Simulation summary

[r²SCAN] SrRh₆GeSb₃ (space group P-6m2): unit cell volume = 194.5 Å³, number of formula units Z = 1
[r²SCAN] Sr3MgO4 (space group P4/mmm): unit cell volume (8 atoms) = 124.9 Å³
[r²SCAN] Hf₆MnRu₅ (space group Immm): unit cell volume (24 atoms) = 399.1 Å³, volume per atom = 16.63 Å³
[r²SCAN] HfZr₃C (space group Pm-3m): unit cell volume = 98.25 Å³, number of atoms in the cell = 5
[PBE+D3(BJ)+SOC] Li₅BiO (space group F-43m): unit cell volume (28 atoms) = 465.0 Å³
[GGA-PBE] NiTeSe (space group P3m1): unit cell volume = 63.82 Å³, number of atoms in the cell = 3
[r2SCAN+rVV10] NbW₃Al₄ (space group Pm): unit cell volume (8 atoms) = 124.2 Å³
[r2SCAN+D4] Cu₂ZnHfTe₄ (space group P-42m): unit cell volume (8 atoms) = 225.8 Å³, volume per atom = 28.23 Å³
[r²SCAN] TiSi₃O₈ (space group C2/m): unit cell volume = 202.4 Å³, number of formula units Z = 2
[r2SCAN+rVV10] Cu₂CdSiS₄ (space group Pc): unit cell volume = 302.7 Å³, number of formula units Z = 2, volume per atom = 18.92 Å³
[DFT-LDA] arsenic trisulfide (space group C2/m) (remark: doubtful: it relaxed to a cell whose proportions differ from the given one's by over 8%): unit cell volume (20 atoms) = 391.4 Å³, volume per atom = 19.57 Å³
[DFT-LDA] SrAu₅ (space group P6/mmm): unit cell volume = 121.0 Å³, number of atoms in the cell = 6, volume per atom = 20.16 Å³
[r2SCAN+rVV10] CuInI₂ (space group I4/mcm): unit cell volume = 481.8 Å³, number of atoms in the cell = 16
[r2SCAN+U] Ni₃Fe₂O₆ (space group C2/m): unit cell volume (Z = 2) = 218.7 Å³, volume per atom = 9.940 Å³
[GGA-PBE] CoRuNi2Ge4 (space group Pm): unit cell volume = 113.0 Å³, number of atoms in the cell = 8
[r2SCAN+U] cobalt(II) oxide (space group Pm-3n): unit cell volume (12 atoms) = 175.6 Å³, volume per atom = 14.63 Å³
[r²SCAN] Nb₄AlC₂ (space group P6₃/mmc): unit cell volume (14 atoms) = 202.2 Å³
[SOGGA11] SiSn (space group P-6m2): unit cell volume = 108.2 Å³, number of atoms in the cell = 4
[r²SCAN] Ba₂GaO₃ (space group P-1): unit cell volume = 475.9 Å³, number of atoms in the cell = 24
[r2SCAN+U] Ra2ScWO6 (space group R-3m): unit cell volume (hexagonal axes, Z = 3) = 429.0 Å³
[r²SCAN] KSn₂I₄Cl (space group Cmcm): unit cell volume (32 atoms) = 1443 Å³, volume per atom = 45.09 Å³
[GGA-PBE] Sc₃GaO₆ (space group R3): unit cell volume (hexagonal axes) = 344.8 Å³, number of formula units Z = 3
[GGA-PBEsol] BaAl₂ZrO₆ (space group P4/mmm): unit cell volume (Z = 1) = 103.8 Å³
[r²SCAN] NaCdCl₃ (space group Pm-3m): unit cell volume (5 atoms) = 138.6 Å³